Calculations on He (Fm-3m) with r²SCAN+rVV10 yield an electron density of states mass of 1.5 m_e and an effective density of conduction states at 300 K of 4.4e+19 per cm³.
With r2SCAN, we obtain for Rb(H2SO4)(HSO4) (P21/c) an electron density of states mass of 0.54 m_e, an effective density of conduction states at 300 K of 1e+19 per cm³, a distance to the next conduction band of 0.86 eV, a hole mass of 19 m_e, a hole density of states mass of 14 m_e and an effective density of valence states at 300 K of 1.4e+21 per cm³.
With r²SCAN+rVV10, we obtain for C12H12BIN2O3 (P-1) an electron density of states mass of 3.6 m_e, an effective density of conduction states at 300 K of 1.7e+20 per cm³, a distance to the next conduction band of 0.02 eV, a hole mass of 12 m_e, a hole density of states mass of 7.6 m_e and an effective density of valence states at 300 K of 5.3e+20 per cm³.
Calculations on Bi2Al4O9 (Pbam) with r2SCAN yield an electron density of states mass of 0.64 m_e, an effective density of conduction states at 300 K of 1.3e+19 per cm³, a distance to the next conduction band of 0.86 eV, a hole mass of 1.9 m_e, a hole density of states mass of 2.9 m_e and an effective density of valence states at 300 K of 1.2e+20 per cm³.
With r2SCAN, we obtain for Gd2O3 (Ia-3) an electron density of states mass of 0.39 m_e, an effective density of conduction states at 300 K of 6.1e+18 per cm³, a distance to the next conduction band of its spin of 0.34 eV, a distance to the conduction bottom of the other spin of 0.20 eV, a hole mass of 4.9 m_e and a hole density of states mass of 3.9 m_e.
With r²SCAN+U, we obtain for Ba4Mn3HfO12 (R-3m) an electron density of states mass of 16 m_e, an effective density of conduction states at 300 K of 1.6e+21 per cm³, a distance to the next conduction band of its spin of 0.00 eV, a hole mass of 3.0 m_e, a hole density of states mass of 2.4 m_e and an effective density of valence states at 300 K of 9.6e+19 per cm³.
Calculations on In2S3 (R-3c) with r2SCAN yield an electron density of states mass of 0.11 m_e, an effective density of conduction states at 300 K of 8.7e+17 per cm³, a distance to the next conduction band of 1.58 eV, a hole mass of 0.99 m_e, a hole density of states mass of 3.4 m_e and an effective density of valence states at 300 K of 1.6e+20 per cm³.
With r²SCAN+rVV10, we obtain for Cd(SH)2 (P-1) an electron density of states mass of 0.31 m_e, an effective density of conduction states at 300 K of 4.3e+18 per cm³, a distance to the next conduction band of 1.18 eV, a hole mass of 0.92 m_e, a hole density of states mass of 1.2 m_e and an effective density of valence states at 300 K of 3.3e+19 per cm³.
With r²SCAN+U, we obtain for Tl2CrF5 (P4/mmm) an electron density of states mass of 3.0 m_e, an effective density of conduction states at 300 K of 1.3e+20 per cm³, a distance to the next conduction band of its spin of 0.00 eV, a hole mass of 2.9 m_e, a hole density of states mass of 2.5 m_e and an effective density of valence states at 300 K of 1e+20 per cm³.
With r²SCAN+rVV10, we obtain for Cu2BeSnTe4 (I-4) an electron density of states mass of 0.36 m_e, an effective density of conduction states at 300 K of 5.4e+18 per cm³, a distance to the next conduction band of 1.25 eV, a hole mass of 0.42 m_e, a hole density of states mass of 0.98 m_e and an effective density of valence states at 300 K of 2.4e+19 per cm³.
With r2SCAN, we obtain for K3Na2OsO6 (C2/m) an electron density of states mass of 4.3 m_e, an effective density of conduction states at 300 K of 2.2e+20 per cm³, a distance to the next conduction band of its spin of 0.08 eV, a hole mass of 3.8 m_e, a hole density of states mass of 7.5 m_e and an effective density of valence states at 300 K of 5.2e+20 per cm³.
With r²SCAN+U, we obtain for Cs8Fe2O7 (P21/c) an electron density of states mass of 0.51 m_e, an effective density of conduction states at 300 K of 9.2e+18 per cm³, a distance to the next conduction band of its spin of 0.17 eV, a hole mass of 23 m_e, a hole density of states mass of 13 m_e and an effective density of valence states at 300 K of 1.2e+21 per cm³.
With r²SCAN+U, we obtain for Ba2UMoO6 (Fm-3m) an electron density of states mass of 2.5 m_e, an effective density of conduction states at 300 K of 9.7e+19 per cm³, a distance to the next conduction band of its spin of 0.19 eV, a hole mass of 1.2 m_e, a hole density of states mass of 2.4 m_e and an effective density of valence states at 300 K of 9.6e+19 per cm³.
Calculations on RbTlIn2Br4 (P2/m) with r²SCAN+rVV10 yield an electron density of states mass of 0.57 m_e, an effective density of conduction states at 300 K of 1.1e+19 per cm³, a distance to the next conduction band of 0.26 eV, a hole mass of 0.40 m_e, a hole density of states mass of 0.49 m_e and an effective density of valence states at 300 K of 8.5e+18 per cm³.
Calculations on YNi2PaO6 (P21/c) with r²SCAN+U yield an electron density of states mass of 8.9 m_e, an effective density of conduction states at 300 K of 6.7e+20 per cm³, a distance to the next conduction band of its spin of 0.02 eV, a hole mass of 4.8 m_e, a hole density of states mass of 6.0 m_e and an effective density of valence states at 300 K of 3.7e+20 per cm³.
With r²SCAN+U, we obtain for Rb4InU3O12 (I4/mmm) an electron density of states mass of 19 m_e, an effective density of conduction states at 300 K of 2e+21 per cm³, a distance to the next conduction band of its spin of 0.00 eV, a distance to the conduction bottom of the other spin of 0.02 eV, a hole density of states mass of 13 m_e and an effective density of valence states at 300 K of 1.2e+21 per cm³.
With r2SCAN, we obtain for AgSCN (C2/c) an electron density of states mass of 2.0 m_e, an effective density of conduction states at 300 K of 6.9e+19 per cm³, a distance to the next conduction band of 0.16 eV, a hole mass of 1.4 m_e, a hole density of states mass of 2.2 m_e and an effective density of valence states at 300 K of 8e+19 per cm³.
Calculations on RbAgZrSe2S (P21/m) with r²SCAN+rVV10 yield an electron density of states mass of 1.1 m_e, an effective density of conduction states at 300 K of 2.7e+19 per cm³, a distance to the next conduction band of 0.18 eV, a hole mass of 0.78 m_e, a hole density of states mass of 1.4 m_e and an effective density of valence states at 300 K of 4.1e+19 per cm³.
With r²SCAN+U, we obtain for FeAs2O6 (C2/m) an electron density of states mass of 0.36 m_e, an effective density of conduction states at 300 K of 5.5e+18 per cm³, a distance to the next conduction band of its spin of 1.25 eV, a hole mass of 12 m_e, a hole density of states mass of 10 m_e and an effective density of valence states at 300 K of 8.5e+20 per cm³.
With r2SCAN, we obtain for BiTa2O6F (Imma) an electron density of states mass of 0.66 m_e, an effective density of conduction states at 300 K of 1.3e+19 per cm³, a distance to the next conduction band of 0.59 eV, a hole mass of 4.8 m_e, a hole density of states mass of 8.4 m_e and an effective density of valence states at 300 K of 6.1e+20 per cm³.
With HSE06 + SOC, we obtain for 54R-ZnS (R3m) an electron density of states mass of 0.20 m_e, an effective density of conduction states at 300 K of 2.3e+18 per cm³, a hole mass of 1.3 m_e, a hole mass in the lightest direction of 1.2 m_e, a hole mass in the heaviest direction of 1.7 m_e and a hole density of states mass of 1.4 m_e. Experiment gives ZnS (wurtzite, P63mc) a hole mass of 0.6 m_e.
Calculations on Sr(IO3)2 (P-1) with r2SCAN yield an electron density of states mass of 3.6 m_e, an effective density of conduction states at 300 K of 1.7e+20 per cm³, a distance to the next conduction band of 0.00 eV, a hole mass of 7.9 m_e, a hole density of states mass of 9.6 m_e and an effective density of valence states at 300 K of 7.4e+20 per cm³.
Calculations on Sn(AsO4)(OH) (P-1) with r2SCAN yield an electron density of states mass of 0.42 m_e, an effective density of conduction states at 300 K of 6.9e+18 per cm³, a distance to the next conduction band of 2.49 eV, a hole mass of 2.8 m_e, a hole density of states mass of 2.7 m_e and an effective density of valence states at 300 K of 1.1e+20 per cm³.
With r2SCAN, we obtain for NaClF6 (C2/m) an electron density of states mass of 6.0 m_e, an effective density of conduction states at 300 K of 3.7e+20 per cm³, a distance to the next conduction band of 0.04 eV, a hole mass of 15 m_e, a hole density of states mass of 21 m_e and an effective density of valence states at 300 K of 2.4e+21 per cm³.
With r2SCAN, we obtain for RbDyMo2O8 (P-3m1) an electron density of states mass of 2.8 m_e, an effective density of conduction states at 300 K of 1.2e+20 per cm³, a distance to the next conduction band of 0.00 eV, a hole mass of 3.9 m_e, a hole density of states mass of 11 m_e and an effective density of valence states at 300 K of 8.6e+20 per cm³.
With r²SCAN+U, we obtain for CaCrO(AsO4) (P212121) an electron density of states mass of 2.7 m_e, an effective density of conduction states at 300 K of 1.1e+20 per cm³, a distance to the next conduction band of its spin of 0.20 eV, a hole density of states mass of 22 m_e, an effective density of valence states at 300 K of 2.6e+21 per cm³ and a distance to the next valence band of its spin of 0.00 eV.
With r2SCAN, we obtain for CaBi2O4 (Imma) an electron density of states mass of 1.2 m_e, an effective density of conduction states at 300 K of 3.2e+19 per cm³, a distance to the next conduction band of 0.43 eV, a hole mass of 1.9 m_e, a hole density of states mass of 3.2 m_e and an effective density of valence states at 300 K of 1.4e+20 per cm³.
Calculations on LaPdSbO6 (P-31c) with r2SCAN yield an electron density of states mass of 9.1 m_e, an effective density of conduction states at 300 K of 6.9e+20 per cm³, a distance to the next conduction band of 0.00 eV, a hole mass of 5.4 m_e, a hole density of states mass of 16 m_e and an effective density of valence states at 300 K of 1.6e+21 per cm³.
With r²SCAN+rVV10, we obtain for ZrTe2Br5 (C2/m) an electron density of states mass of 1.2 m_e, an effective density of conduction states at 300 K of 3.1e+19 per cm³, a distance to the next conduction band of 1.01 eV, a hole mass of 2.0 m_e, a hole density of states mass of 3.2 m_e and an effective density of valence states at 300 K of 1.4e+20 per cm³.
Calculations on MgHgSn2P4 (I-4) with r²SCAN+rVV10 yield an electron density of states mass of 0.097 m_e, an effective density of conduction states at 300 K of 7.5e+17 per cm³, a distance to the next conduction band of 0.87 eV, a hole mass of 0.52 m_e, a hole density of states mass of 1.3 m_e and an effective density of valence states at 300 K of 3.9e+19 per cm³.
With r²SCAN+U, we obtain for Na2CeNiF8 (P-1) an electron density of states mass of 20 m_e, an effective density of conduction states at 300 K of 2.2e+21 per cm³, a distance to the next conduction band of its spin of 0.03 eV, a hole mass of 8.0 m_e, a hole density of states mass of 7.4 m_e and an effective density of valence states at 300 K of 5.1e+20 per cm³.
Calculations on C10H18BrNO4S (P21) with r²SCAN+rVV10 yield an electron density of states mass of 7.5 m_e, an effective density of conduction states at 300 K of 5.2e+20 per cm³, a distance to the next conduction band of 0.00 eV, a hole mass of 7.8 m_e, a hole density of states mass of 11 m_e and an effective density of valence states at 300 K of 8.8e+20 per cm³.